Calculated properties

When InIr2Te3 (No. 164) is calculated with r²SCAN+rVV10, the calculated bandgap energy is 0.00 eV. When RuCuAl3 (No. 107) ([110], [001] shear strain component = +6.75%) is calculated with DFT (LDA), the calculated bandgap energy is 0.00 eV. When LiNaNb2Se6 (No. 25) is calculated with DFT-HSE06, the calculated bandgap energy is 0.00 eV. We ran DFT-HSE06 on RbGdMgSe3 (Cmcm) and found that its calculated bandgap energy is 3.28 eV. When SnGeO4 (No. 119) (-1.6% isotropic strain within the (001) plane) is calculated with evGW@r²SCAN, the calculated bandgap energy is 4.17 eV. In the lab, YIr3 (R-3m) shows a band gap of 0 eV (a metal, no gap). We ran DFT-HSE06 on PuNi3-type YIr3 and found that its calculated bandgap energy is 0.00 eV. When Ca3Co2O7 (No. 36) is calculated with DFT-HSE06, the calculated bandgap energy is 1.69 eV. When Pd8TeS (No. 81) (-0.8% isotropic strain within the (001) plane) is calculated with DFT-PBEsol, the calculated bandgap energy is 0.00 eV. We ran DFT-HSE06 on La4FeO8 (No. 65) and found that its calculated bandgap energy is 3.35 eV. We ran DFT-PBEsol on CuTa2W5 (No. 6) and found that its calculated bandgap energy is 0.00 eV. When BaMgAg2 (No. 166) is calculated with DFT-r2SCAN, the calculated bandgap energy is 0.00 eV. When BiAu3O6 (No. 12) is calculated with DFT-HSE06, the calculated bandgap energy is 1.37 eV. When Sr4Ru2WO12 (No. 148) is calculated with DFT-HSE06, the calculated bandgap energy is 2.56 eV. We ran DFT-r2SCAN on ZnGa5Al (P4/mmm) and found that its calculated bandgap energy is 0.00 eV. We ran DFT-HSE06 on CsTl2AsCl6 (No. 148) and found that its calculated bandgap energy is 4.23 eV. When Ba5Zn6 (Cmmm) is calculated with revTPSS, the calculated bandgap energy is 0.00 eV. When CsKHg2Cd4Te7 (No. 35) is calculated with DFT-HSE06, the calculated bandgap energy is 1.70 eV. We ran vdW-DF2 on ZnAlGaSeTe3 (P1) and found that its calculated bandgap energy is 0.96 eV. We ran DD-PBE0 on SrCaY4O8 (No. 38) and found that its calculated bandgap energy is 5.34 eV. When C10H9NO4 (No. 2) is calculated with DFT-HSE06, the calculated bandgap energy is 3.15 eV. We ran DFT-HSE06 on a TaAlN2(11-20) slab (No. 156) (7.8 Å thick film) and found that its calculated bandgap energy is 0.00 eV. When RbGaH2 (No. 62) is calculated with DFT-HSE06, the calculated bandgap energy is 2.11 eV. We ran DFT-HSE06 on Hf4O (No. 221) and found that its calculated bandgap energy is 0.00 eV. When Mg2ZnC3N6 (No. 12) is calculated with DD-RSH-CAM, the calculated bandgap energy is 5.89 eV.